First-principles data

When amorphous Hf64La36 oxynitride with 28% N is calculated with r2SCAN+rVV10 (remark: a learned potential made the glass), the constant-volume specific heat (harmonic approximation, 500 K) is 0.312 J/g·K and the constant-volume specific heat (harmonic approximation, 600 K) is 0.321 J/g·K. When amorphous Si64B36 at 2.424 g/cm³ is calculated with r2SCAN+rVV10 (remark: a learned potential made the glass), the constant-volume specific heat (harmonic approximation, 100 K) is 0.283 J/g·K, the constant-volume specific heat (harmonic approximation, 150 K) is 0.468 J/g·K, the constant-volume specific heat (harmonic approximation, 200 K) is 0.617 J/g·K, the constant-volume specific heat (harmonic approximation, 250 K) is 0.731 J/g·K, the constant-volume specific heat (harmonic approximation, 300 K) is 0.816 J/g·K and the constant-volume specific heat (harmonic approximation, 400 K) is 0.927 J/g·K. When a-Zr0.67W0.28Si0.05 is calculated with DFT (r2SCAN) (remark: a learned potential made the glass), the constant-volume specific heat (harmonic approximation, 100 K) is 0.157 J/g·K, the constant-volume specific heat (harmonic approximation, 150 K) is 0.186 J/g·K, the constant-volume specific heat (harmonic approximation, 200 K) is 0.199 J/g·K, the constant-volume specific heat (harmonic approximation, 250 K) is 0.205 J/g·K, the constant-volume specific heat (harmonic approximation, 300 K) is 0.209 J/g·K and the constant-volume specific heat (harmonic approximation, 400 K) is 0.213 J/g·K. We ran r2SCAN+rVV10 on non-crystalline Si0.55Li0.33Y0.12O1.445 (remark: a learned potential made the glass) and found that its constant-volume specific heat (harmonic approximation, 100 K) is 0.279 J/g·K, its constant-volume specific heat (harmonic approximation, 150 K) is 0.441 J/g·K, its constant-volume specific heat (harmonic approximation, 200 K) is 0.573 J/g·K, its constant-volume specific heat (harmonic approximation, 250 K) is 0.679 J/g·K, its constant-volume specific heat (harmonic approximation, 300 K) is 0.765 J/g·K and its constant-volume specific heat (harmonic approximation, 400 K) is 0.889 J/g·K. We ran r2SCAN+rVV10 on non-crystalline Si0.68P0.2K0.12O1.92 (remark: a learned potential made the glass) and found that its constant-volume specific heat (harmonic approximation, 500 K) is 0.945 J/g·K and its constant-volume specific heat (harmonic approximation, 600 K) is 1.01 J/g·K. We ran r2SCAN+rVV10 on amorphous Ge28Se72 (remark: a learned potential made the glass) and found that its constant-volume specific heat (harmonic approximation, 100 K) is 0.216 J/g·K, its constant-volume specific heat (harmonic approximation, 150 K) is 0.261 J/g·K, its constant-volume specific heat (harmonic approximation, 200 K) is 0.284 J/g·K, its constant-volume specific heat (harmonic approximation, 250 K) is 0.297 J/g·K, its constant-volume specific heat (harmonic approximation, 300 K) is 0.304 J/g·K and its constant-volume specific heat (harmonic approximation, 400 K) is 0.312 J/g·K. We ran DFT (r2SCAN) on a-Fe0.73Al0.18Ta0.09 (remark: a learned potential made the glass; some cells are partly ordered) and found that its constant-volume specific heat (harmonic approximation, 500 K) is 0.386 J/g·K and its constant-volume specific heat (harmonic approximation, 600 K) is 0.390 J/g·K. We ran r2SCAN+rVV10 on non-crystalline Hf0.59Ti0.31Si0.1O2 (remark: a learned potential made the glass) and found that its constant-volume specific heat (harmonic approximation, 500 K) is 0.423 J/g·K and its constant-volume specific heat (harmonic approximation, 600 K) is 0.439 J/g·K. We ran r2SCAN+rVV10 on non-crystalline B-N-Si-H (31 at.% N, 17 at.% Si and 15 at.% H, balance B, mass density 2.636 g cm⁻³) (remark: a learned potential made the glass) and found that its constant-volume specific heat (harmonic approximation, 100 K) is 0.180 J/g·K, its constant-volume specific heat (harmonic approximation, 150 K) is 0.356 J/g·K, its constant-volume specific heat (harmonic approximation, 200 K) is 0.537 J/g·K, its constant-volume specific heat (harmonic approximation, 250 K) is 0.706 J/g·K, its constant-volume specific heat (harmonic approximation, 300 K) is 0.858 J/g·K and its constant-volume specific heat (harmonic approximation, 400 K) is 1.10 J/g·K. When amorphous As10Se60S30 is calculated with r2SCAN+rVV10 (remark: a learned potential made the glass), the constant-volume specific heat (harmonic approximation, 100 K) is 0.254 J/g·K, the constant-volume specific heat (harmonic approximation, 150 K) is 0.305 J/g·K, the constant-volume specific heat (harmonic approximation, 200 K) is 0.334 J/g·K, the constant-volume specific heat (harmonic approximation, 250 K) is 0.350 J/g·K, the constant-volume specific heat (harmonic approximation, 300 K) is 0.360 J/g·K and the constant-volume specific heat (harmonic approximation, 400 K) is 0.371 J/g·K. We ran r2SCAN+rVV10 on non-crystalline Al0.41Hf0.34Si0.25O1.795 (remark: a learned potential made the glass) and found that its constant-volume specific heat (harmonic approximation, 100 K) is 0.158 J/g·K, its constant-volume specific heat (harmonic approximation, 150 K) is 0.249 J/g·K, its constant-volume specific heat (harmonic approximation, 200 K) is 0.326 J/g·K, its constant-volume specific heat (harmonic approximation, 250 K) is 0.388 J/g·K, its constant-volume specific heat (harmonic approximation, 300 K) is 0.437 J/g·K and its constant-volume specific heat (harmonic approximation, 400 K) is 0.505 J/g·K. When non-crystalline Li–Nb–O (20 at.% Li, 20 at.% Nb and 60 at.% O) is calculated with r2SCAN+rVV10 (remark: a learned potential made the glass), the constant-volume specific heat (harmonic approximation, 500 K) is 0.744 J/g·K and the constant-volume specific heat (harmonic approximation, 600 K) is 0.771 J/g·K.